formula	symmetry	case	theory	result
Mg3S4Zn	No. 215	point defect H_i	DD-RSH-CAM	transition level (+1/-1) above Ev 3.19 eV; transition level (+1/-1) below Ec 1.91 eV
Mg3N4SiSr	No. 88	point defect Co_Mg, 16f site at (0.02, 0.41, 0.56)	hybrid DFT (HSE06)	donor level (+1/0) above Ev 0.85 eV; donor level (+1/0) below Ec 2.91 eV; acceptor level (0/-1) above Ev 2.85 eV; acceptor level (0/-1) below Ec 0.92 eV; double acceptor level (-1/-2) above Ev 3.63 eV; double acceptor level (-1/-2) below Ec 0.13 eV
Cu2CdSnTe2S2	Fmm2	Sn vacancy	r2SCAN+rVV10 with HSE06 band edges	double donor level (+2/+1) above Ev 0.12 eV; double donor level (+2/+1) below Ec 0.44 eV; donor level (+1/0) above Ev 0.17 eV; donor level (+1/0) below Ec 0.39 eV
Ag5CsTe3	No. 136	point defect I_Te, 4f position, fractional coordinates 0.4, 0.4, 0	r2SCAN+rVV10 with HSE06 band edges	donor level (+1/0) above Ev 0.51 eV; donor level (+1/0) below Ec 0.01 eV